Task: estimate the r2SCAN+U result for Fe4OF7 (P21).
Answer: maximum sphere-projected spin moment 3.81 μB, avg. spin splitting (VBM − 1 eV to VBM) 0.001 eV, mean spin splitting ⟨ΔEs⟩ of the empty bands (lowest 1 eV) 0.003 eV and ΔE (lowest non-altermagnetic order minus lowest altermagnetic order) 0.9 meV per magnetic atom

Q: What does r2SCAN+rVV10 with HSE06 band edges give for a cesium vacancy defect in Cs5Nb2S4Cl9 (#71) (site 2a at 0 0 0, in the growth that favours it most) (remark: further charges may be stable)?
A: The formation energy E_f of the defect with charge 0 for a Fermi level at the top of the valence band is 0.35 eV and the formation energy E_f of the defect with charge -1 for a Fermi level at the top of the valence band is 1.31 eV.

Q: What does r2SCAN+U give for Zn3MnO4 (#31)?
A: The paramagnetic Curie–Weiss temperature is 2.9 K.

Q: What does r²SCAN give for Pd6Pt5In (#65)?
A: The intensity reflection coefficient at 450 nm is 64 %, the intensity reflection coefficient at 550 nm is 70 %, the intensity reflection coefficient at 633 nm is 73 % and the intensity reflection coefficient at 650 nm is 74 %.

Q: What does r2SCAN+rVV10 give for Ac2GeBr2 (#164)?
A: The electron density-of-states effective mass is 1.1 mₑ, the 300 K effective density of conduction-band states NC is 2.7e+19 cm⁻³, the energy separation to the next conduction band is 2.21 eV, the effective hole mass is 1.2 mₑ, the mdh* is 7.5 mₑ and the effective DOS Nv (T = 300 K) is 5.1e+20 cm⁻³.

Q: What does r2SCANh give for ordered BeTe0.25S0.75 (#6)?
A: The calculated Eg is 2.59 eV.

Task: estimate the GGA-PBEsol result for Cu3Al2GaS6 (#12) (remark: doubtful).
Answer: conduction-band effective mass 0.35 mₑ

Q: What does HISS give for C13H16Ru (#19) (remark: doubtful)?
A: The hole effective mass (harmonic mean over directions) is 8.851 mₑ.

Task: estimate the HSE result for RbLiTeF6 (#149).
Answer: conduction-band effective mass 1.17 mₑ

Q: What does r²SCAN give for Rb3RuH7 (#42)?
A: The mean atomic volume is 15.4 Å³ per atom.

Task: estimate the r2SCAN with HSE06 band edges result for a silicon vacancy defect in CuSi2P3 (#9) (site 4a at 0.01 0.25 0.5).
Answer: number of unpaired electrons in the 0 charge state 0.00, number of unpaired electrons in the -2 charge state 0.00 and number of unpaired electrons in the -3 charge state 1

Q: What does r²SCAN give for Sc3As2S (Immm)?
A: The total e–ph coupling constant is 0.22, the Σλ_ν/λ for the three lowest phonon branches (ν = 1–3) is 11 %, the superconducting Tc is 0.00 K, the anisotropic superconducting transition temperature is 0.00 K, the electronic specific heat coefficient γ including electron-phonon enhancement is 4.9 mJ/(K² mol of formula units) and the Fermi-level density of states g(EF) summed over spin is 0.28 per eV per atom.

Q: What does AM05 give for the (101) surface of MoSi2-type Ti2Pd (I4/mmm) (8.8 Å film) (remark: doubtful: it includes the strain energy of another functional's geometry)?
A: The surface energy is 2.39 J m-2.

Task: estimate the r²SCAN result for Ba2CuAu6Sn (#12).
Answer: Ba 5d contribution to N(EF) in states per eV per Ba atom 0.44, Cu 3d contribution to N(EF) in states per eV per Cu atom 0.12, Au 5d contribution to N(EF) in states per eV per Au atom 0.065, Sn 5s contribution to N(EF) in states per eV per Sn atom 0.066 and Sn 5p contribution to N(EF) in states per eV per Sn atom 0.46

Task: estimate the r2SCAN+U+rVV10 result for Cs3Rb3VI8 (#166).
Answer: vanadium site moment 2.75 μB

Q: What does r2SCAN+rVV10 give for Rb3TlCe2Se6 (#12)?
A: The valence-band hole effective mass at an angle of 16° to a is 2.1 mₑ, the hole effective mass along b is 3.4 mₑ and the effective hole mass along a direction tilted 16° from the normal to the a–b plane is 12 mₑ.

Task: estimate the r²SCAN result for NaGaCr2O8 (C2/m).
Answer: maximum polar-mode LO frequency ωLO 1067 cm-1

Q: What does r²SCAN give for LaCuZr2N4 (Cmcm)?
A: The C44 is 119 GPa, the C55 is 95.6 GPa and the C66 is 91.6 GPa.

Task: estimate the r²SCAN result for Sc3AgGa12 (#123) (remark: elastically unstable).
Answer: mass per unit volume 6.56 g/cc

Q: What does r2SCAN+rVV10 give for AuCrTe4 (P2/m)?
A: The net magnetization is 0.00 μB/atom.

Task: estimate the r²SCAN result for Ce3ZnAlS7 (#173).
Answer: distance to the convex hull 17 meV per atom, cohesive energy 5.08 eV/atom and mass per unit volume 4.48 g/cc

Q: What does r²SCAN give for a (13-41)-oriented Li6CuGa2 surface (#166)?
A: The surface energy is 0.78 J m-2.

Task: estimate the r2SCAN with HSE06 band edges result for F on O's site in WSb2O6 (P-1) (site 2i at 0.27 0.4 0.81, in the growth that favours it most) (remark: further charges may be stable).
Answer: defect formation enthalpy with the Fermi energy at midgap -0.74 eV

Task: estimate the r2SCAN+rVV10 result for Li4CaLaSbTe2Se (#156).
Answer: heat of formation -1.42 eV/atom